Simulation summary

Compound & Space group & Functional & Total magnetic moment per formula unit [μB] \\
\hline
MoPd$_{3}$Cu$_{2}$H (molybdenum palladium copper hydride) & #123 & r2SCAN meta-GGA & 0.00 \\